Q: What does PBE give for Bi2GdO4Cl (space group P4/mmm)?
A: The cell volume (Z = 1) is 140.5 Å³.

Task: estimate the r2SCAN result for W7Ge3 (space group P4/mmm).
Answer: unit cell volume (Z = 8) 1235 Å³ and volume per atom 15.44 Å³

Q: What does HSE06 give for Sc6As3TeSe2 (space group C2/m)?
A: The volume of the unit cell is 507.6 Å³, the number of formula units Z is 2 and the volume per atom is 21.15 Å³.

Task: estimate the MACE-MPA-0+D3(BJ) (machine-learned potential) result for epsilon-GaSe.
Answer: cell volume 196.7 Å³, number of formula units Z 4 and volume per atom 24.58 Å³

Q: What does PET-MAD-S 1.6 (machine-learned potential) give for Ru2Rh (space group P-3m1)?
A: The cell volume (Z = 1) is 40.77 Å³.

Q: What does r2SCAN+rVV10 give for Tl3AsO4 (space group P63)?
A: The cell volume is 315.4 Å³ and the number of formula units Z is 2.

Task: estimate the HSE12s result for CrZr3O (space group Cmcm).
Answer: conventional cell volume 325.3 Å³, number of atoms in the cell 20 and volume per atom 16.27 Å³

Task: estimate the PBEsol result for InGa6As5Bi2 (space group Imm2).
Answer: conventional cell volume (28 atoms) 724.2 Å³

Q: What does r2SCAN give for AuPt (space group P6_3mc)?
A: The cell volume V (8 atoms) is 130.7 Å³.

Q: What does LDA give for cubic TaKO3?
A: The unit cell volume is 61.53 Å³ and the number of formula units Z is 1.

Q: What does PBEsol give for SnSe2 (space group I-42d) (remark: doubtful: it relaxed to a cell whose proportions differ from the given one's by over 8%)?
A: The cell volume (12 atoms) is 361.9 Å³.

Task: estimate the r2SCAN+D3(BJ) result for TaMo3S5Te3 (space group Pm).
Answer: volume of the conventional unit cell (12 atoms) 251.5 Å³ and volume per atom 20.96 Å³

Q: What does PBE+D3(BJ) give for HfSeTe (space group P3m1)?
A: The volume of the conventional unit cell (Z = 3) is 238.7 Å³.

Q: What does r2SCAN give for NbCo2B (space group P21/c)?
A: The volume of the unit cell is 172.3 Å³ and the number of formula units Z is 4.

Q: What does MACE-MPA-0 (machine-learned potential) give for VHfO4 (space group P2_1) (remark: doubtful)?
A: The volume of the unit cell (Z = 2) is 138.6 Å³.

Task: estimate the PBE result for Ti3Te4 (space group C2/m).
Answer: unit cell volume (Z = 2) 339.2 Å³